{"compound": "AlBNP", "space_group": "Pmm2, No. 25", "system": "-2% biaxial strain in the (010) plane", "method": "DFT-PBEsol", "density of states within about 0.2 eV of the Fermi level [states/eV per atom]": 0.171, "mean Fermi velocity [10⁵ m/s]": 8.413, "mean in-plane stress, positive in tension [GPa]": -3.236}
{"compound": "CaInAlGe2", "space_group": "P3m1", "method": "DFT-PBEsol", "density of states within about 0.2 eV of the Fermi level [states/eV per atom]": 0.130, "shear modulus (Hill average) [GPa]": 31.78, "Young's modulus (Hill average) [GPa]": 79.91, "elastic constant C11 [GPa]": 110.8, "elastic constant C12 [GPa]": 41.21, "elastic constant C13 [GPa]": 29.62}